Simulation summary

compound  space group  case  functional  result  experiment
rock-salt InAs  Fm-3m  pressure: 1 GPa  MACE-MPA-0 (machine-learned potential)  shear modulus (Hill average) 28.60 GPa; Young's modulus (Hill average) 75.58 GPa; elastic constant C11 136.4 GPa; elastic constant C12 37.57 GPa; elastic constant C44 19.50 GPa; Poisson's ratio (Hill average) 0.321  InAs (F-43m) at ambient pressure: shear modulus = 28 GPa, Young's modulus = 74 GPa, Poisson's ratio = 0.3
monoclinic Co4PtNi5  C2/m  -  SevenNet-0 (machine-learned potential)  shear modulus (Hill average) 69.87 GPa; Young's modulus (Hill average) 189.8 GPa; Poisson's ratio (Hill average) 0.358; longitudinal speed of sound in a polycrystal 5.473 km/s; transverse speed of sound in a polycrystal 2.571 km/s; elastic Debye temperature 383.1 K  -
Fr2Na3Cl5  C2/m  -  PET-MAD-S 1.6 (machine-learned potential)  shear modulus (Hill average) 8.20 GPa; Young's modulus (Hill average) 21.48 GPa; highest zone-centre vibration of the computed cell 175.8 cm⁻¹; Poisson's ratio (Hill average) 0.310; longitudinal speed of sound in a polycrystal 2.844 km/s; transverse speed of sound in a polycrystal 1.493 km/s  -
trigonal Mg6Ni2Ag  P-3m1  in the Mg6Ir2Ag lattice  MACE-MPA-0 (machine-learned potential)  shear modulus (Hill average) 20.18 GPa; Young's modulus (Hill average) 54.68 GPa; elastic constant C11 103.5 GPa; elastic constant C12 54.85 GPa; elastic constant C13 34.33 GPa; elastic constant C33 111.5 GPa  -
LaMg6In2  P4/mmm  -  PET-OMat-S (machine-learned potential)  shear modulus (Hill average) 19.74 GPa; Young's modulus (Hill average) 50.79 GPa; elastic constant C11 59.46 GPa; elastic constant C12 27.17 GPa; elastic constant C13 31.60 GPa; elastic constant C33 57.30 GPa  -
trigonal GaAl4BAs6  P3m1  -  PET-MAD-S 1.6 (machine-learned potential)  shear modulus (Hill average) 44.06 GPa; Young's modulus (Hill average) 110.1 GPa; elastic constant C11 134.3 GPa; elastic constant C12 42.74 GPa; elastic constant C13 36.46 GPa; elastic constant C33 161.1 GPa  -
Ni2CuIn4  R-3m  -  MACE-MPA-0 (machine-learned potential)  shear modulus (Hill average) 24.10 GPa; Young's modulus (Hill average) 64.85 GPa; elastic constant C11 96.16 GPa; elastic constant C12 57.70 GPa; elastic constant C13 53.10 GPa; elastic constant C33 108.8 GPa  -
tetragonal NiAg2  I4/mmm  -  PET-OMat-S (machine-learned potential)  shear modulus (Hill average) 36.06 GPa; Young's modulus (Hill average) 97.74 GPa; elastic constant C11 166.0 GPa; elastic constant C12 70.21 GPa; elastic constant C13 102.9 GPa; elastic constant C33 128.5 GPa  -